DFT results

r2SCAN run on AgDySe2 (space group P2_12_12_1, orthorhombic) finished: electron Fröhlich coupling constant = 1.61, electron-polaron binding energy Eb = 38 meV, electron polaron effective mass = 1.3 mₑ, dimensionless Fröhlich hole–phonon coupling constant = 1.31, hole polaron binding energy = 31 meV, hole polaron effective mass = 0.72 mₑ
r²SCAN+rVV10 and r²SCAN run on InSbSe (space group Pm, monoclinic) finished: electron Fröhlich coupling constant = 0.404, electron-polaron binding energy Eb = 8.7 meV, electron polaron effective mass = 0.39 mₑ, dimensionless Fröhlich hole–phonon coupling constant = 0.714, hole polaron binding energy = 15 meV, mean longitudinal optical phonon energy = 21 meV
r2SCAN run on LaZn3P3 (space group P63/m) finished: electron Fröhlich coupling constant = 0.730, electron-polaron binding energy Eb = 21 meV, electron polaron effective mass = 0.52 mₑ, dimensionless Fröhlich hole–phonon coupling constant = 0.610, hole polaron binding energy = 17 meV, hole polaron effective mass = 0.34 mₑ
r2SCAN run on GaSO4F (space group P-1, triclinic) finished: electron Fröhlich coupling constant = 2.65, electron-polaron binding energy Eb = 181 meV, electron polaron effective mass = 1.0 mₑ, mean longitudinal optical phonon energy = 66 meV
r2SCAN run on inverse spinel SnZn2O4 (space group Imma, orthorhombic) finished: electron Fröhlich coupling constant = 1.09, electron-polaron binding energy Eb = 75 meV, electron polaron effective mass = 0.30 mₑ, dimensionless Fröhlich hole–phonon coupling constant = 3.86, hole polaron binding energy = 277 meV, mean longitudinal optical phonon energy = 67 meV
r²SCAN+rVV10 and r²SCAN run on GaAgP2S6 (space group C2, monoclinic) finished: electron Fröhlich coupling constant = 0.967, electron-polaron binding energy Eb = 27 meV, electron polaron effective mass = 0.45 mₑ, dimensionless Fröhlich hole–phonon coupling constant = 1.59, hole polaron binding energy = 44 meV, hole polaron effective mass = 1.3 mₑ
r2SCAN run on β-Al2Ca3N4 finished: electron Fröhlich coupling constant = 2.36, electron-polaron binding energy Eb = 160 meV, electron polaron effective mass = 2.2 mₑ, dimensionless Fröhlich hole–phonon coupling constant = 2.31, hole polaron binding energy = 158 meV, hole polaron effective mass = 2.1 mₑ
r2SCAN run on Ca3Lu4O9 (space group R3) finished: electron Fröhlich coupling constant = 2.01, electron-polaron binding energy Eb = 132 meV, electron polaron effective mass = 0.64 mₑ, dimensionless Fröhlich hole–phonon coupling constant = 4.77, hole polaron binding energy = 328 meV, mean longitudinal optical phonon energy = 64 meV
r2SCAN run on CdSrB2O5 (space group C2/c, monoclinic) finished: electron Fröhlich coupling constant = 2.48, electron-polaron binding energy Eb = 139 meV, electron polaron effective mass = 0.80 mₑ, mean longitudinal optical phonon energy = 54 meV
r2SCAN run on Li2Ti3O7 (space group P21/m) finished: electron Fröhlich coupling constant = 4.36, electron-polaron binding energy Eb = 406 meV, mean longitudinal optical phonon energy = 89 meV
r2SCAN run on MoMg2SrN4 (space group Pmn2_1, orthorhombic) finished: electron Fröhlich coupling constant = 2.55, electron-polaron binding energy Eb = 180 meV, mean longitudinal optical phonon energy = 69 meV
r2SCAN run on La2P3N7 (space group C2/c, monoclinic) finished: electron Fröhlich coupling constant = 2.16, electron-polaron binding energy Eb = 151 meV, mean longitudinal optical phonon energy = 68 meV
r2SCAN run on bertrandite (Be4Si2O9H2) finished: electron Fröhlich coupling constant = 1.58, electron-polaron binding energy Eb = 188 meV, electron polaron effective mass = 0.71 mₑ, dimensionless Fröhlich hole–phonon coupling constant = 5.99, mean longitudinal optical phonon energy = 117 meV
r²SCAN+rVV10 and r²SCAN run on Al2MgSe4 (space group I-42m, tetragonal) finished: electron Fröhlich coupling constant = 0.547, electron-polaron binding energy Eb = 24 meV, electron polaron effective mass = 0.24 mₑ, dimensionless Fröhlich hole–phonon coupling constant = 1.41, hole polaron binding energy = 61 meV, hole polaron effective mass = 1.4 mₑ
r2SCAN run on 1:2 ordered perovskite Ta2CaBa3O9 finished: electron Fröhlich coupling constant = 2.90, electron-polaron binding energy Eb = 186 meV, electron polaron effective mass = 1.4 mₑ, dimensionless Fröhlich hole–phonon coupling constant = 4.82, hole polaron binding energy = 319 meV, hole polaron effective mass = 8.2 mₑ
r2SCAN run on GaRhO3 (space group R-3) finished: electron Fröhlich coupling constant = 1.03, electron-polaron binding energy Eb = 69 meV, electron polaron effective mass = 1.1 mₑ, mean longitudinal optical phonon energy = 66 meV